Computed values

Tl2LaYS4 in P2/m | r²SCAN+rVV10 | electrons per atom (filled shells, Tl 6s): 1.9 | band centre from the valence band top (filled shells, Tl 6s): -4.42 eV | electrons per atom (filled shells, Tl 6p): 0.9 | electrons per atom (filled shells, La 5d): 1.8 | electrons per atom (filled shells, La 4f): 0.2 | band centre from the valence band top (filled shells, La 4f): -1.76 eV
Rb2AgLuCl6 in Fm-3m | r²SCAN+rVV10 | electrons per atom (filled shells, Rb 4p): 6.0 | band centre from the valence band top (filled shells, Rb 4p): -9.87 eV | electrons per atom (filled shells, Ag 4d): 9.9 | band centre from the valence band top (filled shells, Ag 4d): -1.57 eV | electrons per atom (filled shells, Lu 5d): 1.8 | electrons per atom (filled shells, Lu 4f): 14
Y4AlGe4 in C2/m | r2SCAN | electrons per atom (filled shells, Ge 4p): 3.0 | band centre from the Fermi level (filled shells, Ge 4p): -2.74 eV
VBeH in Cmcm | r2SCAN | electrons per atom (filled shells, V 3d): 4.0 | band centre from the Fermi level (filled shells, V 3d): -2.20 eV | electrons per atom (filled shells, H 1s): 1.0 | band centre from the Fermi level (filled shells, H 1s): -7.35 eV
NiMn2Fe3(PO4)6 in P1 | r²SCAN+U | electrons per atom (filled shells, Ni 3d): 8.0 | band centre from the valence band top (filled shells, Ni 3d): -3.08 eV | electrons per atom (filled shells, Mn 3d): 4.9 | band centre from the valence band top (filled shells, Mn 3d): -3.83 eV | electrons per atom (filled shells, Fe 3d): 5.6 | band centre from the valence band top (filled shells, Fe 3d): -5.78 eV
VMnRuSi in F-43m | r2SCAN | electrons per atom (filled shells, V 3d): 3.8 | band centre from the Fermi level (filled shells, V 3d): -2.85 eV | electrons per atom (filled shells, Mn 3d): 6.1 | band centre from the Fermi level (filled shells, Mn 3d): -1.65 eV | electrons per atom (filled shells, Ru 4d): 7.5 | band centre from the Fermi level (filled shells, Ru 4d): -3.53 eV
LiAgS in Cmme | r2SCAN | electrons per atom (filled shells, Ag 4d): 9.8 | band centre from the valence band top (filled shells, Ag 4d): -3.70 eV | electrons per atom (filled shells, S 3p): 5.2 | band centre from the valence band top (filled shells, S 3p): -2.54 eV
BaZnBi2 in I4/mmm | r²SCAN+rVV10 | electrons per atom (filled shells, Ba 5p): 6.0 | band centre from the Fermi level (filled shells, Ba 5p): -13.79 eV | electrons per atom (filled shells, Zn 3d): 10 | band centre from the Fermi level (filled shells, Zn 3d): -7.59 eV | electrons per atom (filled shells, Bi 6s): 1.9 | band centre from the Fermi level (filled shells, Bi 6s): -10.68 eV
Cr2VS4 in Pbam | r2SCAN | electrons per atom (filled shells, Cr 3d): 4.8 | band centre from the Fermi level (filled shells, Cr 3d): -3.05 eV | electrons per atom (filled shells, V 3d): 3.8 | band centre from the Fermi level (filled shells, V 3d): -1.67 eV | electrons per atom (filled shells, S 3p): 4.7 | band centre from the Fermi level (filled shells, S 3p): -4.07 eV
CsH3Se2O8 in P21/c | r2SCAN | electrons per atom (filled shells, O 2p): 4.9 | band centre from the valence band top (filled shells, O 2p): -2.11 eV
Rh2AuSn2 in P4/mbm | r2SCAN | electrons per atom (filled shells, Sn 5p): 2.6 | band centre from the Fermi level (filled shells, Sn 5p): -4.10 eV
NbZnAl in Imma | r2SCAN | electrons per atom (filled shells, Nb 4d): 4.5 | band centre from the Fermi level (filled shells, Nb 4d): -1.88 eV | electrons per atom (filled shells, Zn 3d): 9.9 | band centre from the Fermi level (filled shells, Zn 3d): -7.84 eV | electrons per atom (filled shells, Al 3p): 2.7 | band centre from the Fermi level (filled shells, Al 3p): -3.77 eV